[PBEsol] ordered AlP0.75As0.25 [Pmm2] (remark: doubtful): harmonic mean of the directional hole effective masses = 0.332 m_0
[TASK] ZnRe2O8 [P-3m1] (remark: doubtful): harmonic mean of the directional hole effective masses = 2.524 m_0
[PBEsol] YTaIr2Sb2 [Pmn2_1]: harmonic mean of the directional hole effective masses = 0.721 m_0, arithmetic mean of the Voigt and Reuss shear moduli = 66.84 GPa, Hill-averaged Young's modulus = 174.3 GPa, Poisson's ratio (Hill) = 0.304, isotropic aggregate VP = 4.483 km s⁻¹
[PBEsol+D3(BJ)] RbKAgP [Ama2] (remark: doubtful): harmonic mean of the directional hole effective masses = 2.061 m_0
[PBEsol] Au2ZnSiS2Te2 [C2] (remark: doubtful): harmonic mean of the directional hole effective masses = 0.910 m_0
[r²SCAN-L] Mg2Zn4SSe2Te3 [Pm] (remark: doubtful): harmonic mean of the directional hole effective masses = 0.345 m_0
[PBEsol] MgAgAlSe3 [Cm], -2% uniaxial strain along [010]: harmonic mean of the directional hole effective masses = 0.830 m_0, strain energy per atom = 1.601 meV atom⁻¹, axial stress under uniaxial loading (tensile positive) = -1.005 GPa
[r2SCAN] MgCd2SSe2 [Immm]: harmonic mean of the directional hole effective masses = 0.498 m_0
[r2SCAN] BaO6Br2 [C2/c] (remark: doubtful): harmonic mean of the directional hole effective masses = 4.542 m_0
[HSE06] C10H14O4Ni [P-1] (remark: doubtful): harmonic mean of the directional hole effective masses = 2.618 m_0
[LDA] Be4S3O [Cm]: harmonic mean of the directional hole effective masses = 0.571 m_0
[TASK] KNa2TlBrCl3 [Pm]: harmonic mean of the directional hole effective masses = 1.489 m_0
[HSE12] ordered Cs0.25Rb0.75GdO2 [R-3m]: harmonic mean of the directional hole effective masses = 0.979 m_0, arithmetic mean of the Voigt and Reuss shear moduli = 46.08 GPa, Hill-averaged Young's modulus = 116.7 GPa, C11 = 185.6 GPa, C12 = 54.99 GPa, C13 = 33.41 GPa
[PBEsol] yttrium orthoniobate [Cmc2_1] (remark: doubtful): harmonic mean of the directional hole effective masses = 2.128 m_0
[r²SCAN+rVV10] ScSb3Se4Te2 [Cm], -3% strain along [010], no Poisson relaxation: harmonic mean of the directional hole effective masses = 0.468 m_0
[AK13] ordered Cs0.5Li0.5I [Immm] (remark: doubtful): harmonic mean of the directional hole effective masses = 1.469 m_0
[TASK] K2NiF4-type dicalcium germanate [I4/mmm], under biaxial strain of +1.5% in the (001) plane, other dimensions fixed: harmonic mean of the directional hole effective masses = 1.387 m_0
[HISS] BaRa3F8 [Pm-3m]: harmonic mean of the directional hole effective masses = 2.968 m_0, arithmetic mean of the Voigt and Reuss shear moduli = 24.36 GPa, Hill-averaged Young's modulus = 63.94 GPa, maximum phonon frequency at Γ (simulation cell) = 314.0 cm⁻¹, excess enthalpy over a mechanical mixture of Fm-3m RaF2 and Fm-3m BaF2 = 2.319 meV atom⁻¹, Poisson's ratio (Hill) = 0.313
[LDA] ordered Ba0.5Sr0.5ZrO3 [I-42m] (remark: doubtful): harmonic mean of the directional hole effective masses = 2.121 m_0
[HSE06] PbHfSe3 [Pm-3m] (remark: doubtful): harmonic mean of the directional hole effective masses = 0.561 m_0
[rVV10] C8H6N2S6 [P2_1/c]: harmonic mean of the directional hole effective masses = 0.928 m_0
[r2SCAN] ordered Ga0.25Al0.75P0.75As0.25 [R3m]: harmonic mean of the directional hole effective masses = 0.305 m_0, arithmetic mean of the Voigt and Reuss shear moduli = 51.01 GPa, Hill-averaged Young's modulus = 127.8 GPa, C11 = 163.1 GPa, C12 = 52.19 GPa
[PBEsol+D3(BJ)] ordered MgSe0.5S0.5 [P-4m2] (remark: doubtful): harmonic mean of the directional hole effective masses = 0.601 m_0
[MS2] Sr2AlBiO6 [I4/m] (remark: doubtful): harmonic mean of the directional hole effective masses = 1.232 m_0
[mBJ] Ba3PbW2O6F8 [P1], constrained to the Ba3CaW2O6F8 lattice: harmonic mean of the directional hole effective masses = 4.325 m_0
[PBEsol] In3Ga5P5As3 [Pmm2]: harmonic mean of the directional hole effective masses = 0.130 m_0, median ħω of optical transitions = 3.919 eV
[HSE06] AgHg2AlS4 [Ama2]: harmonic mean of the directional hole effective masses = 0.377 m_0
[PBEsol] Cs2RbSbF6 [R3] (remark: doubtful: two programs disagree under PBEsol): harmonic mean of the directional hole effective masses = 4.675 m_0
[vdW-DF2] K2NiF4-type Ba2ZrO4, strained +3% in shear between [001] and [100] (remark: doubtful): harmonic mean of the directional hole effective masses = 1.817 m_0
[MS0] Ca2SnTe3 [Immm] (remark: doubtful): harmonic mean of the directional hole effective masses = 0.259 m_0
[LDA] lithium indate [I-42d]: harmonic mean of the directional hole effective masses = 0.822 m_0
[non-SCC DFTB+LJ (tight binding)] C8H4N2 [P2_1/c] (remark: doubtful): harmonic mean of the directional hole effective masses = 9.310 m_0